crystal  symmetry  method  remark  total magnetic moment per formula unit [μB]
rhombohedral Ba₂Ca₂Zn₃As₃F₅  #166  r2SCAN meta-GGA  -  0.00
rhombohedral strontium molybdenum oxide Sr₄MoO₆  #167  r2SCAN meta-GGA  -  0.00
cubic Li-Fe-Pd compound LiFePd₂  #225  r2SCAN meta-GGA  -  3.89
monoclinic yttrium cobalt fluoride YCoF₅  #15  r2SCAN meta-GGA  other calculations of this phase find no net moment  3.00